{"formula": "Eu₂BiSb₂", "sg": "Immm", "xc": "MACE-MPA-0 (machine-learned potential)", "lowest q = 0 optical phonon frequency ν_opt (minus sign if imaginary) [1/cm]": 48.68}
{"formula": "C₁₈H₈F₁₆I₂N₄", "sg": "P-1", "xc": "r2SCAN+rVV10 shifted to the HSE06 gap", "E_onset (direct absorption, α = 1/μm) [eV]": 3.31, "calculated energy difference ΔE (absorption onset minus band gap) [eV]": 0.06, "E_onset (direct absorption, α = 10/μm) [eV]": 3.67, "optical absorption coefficient for vertical transitions at a wavelength of 589 nm [per μm]": 0.00, "ideal solar cell efficiency η (thickness L = 0.5 μm, direct absorption) [%]": 1.3}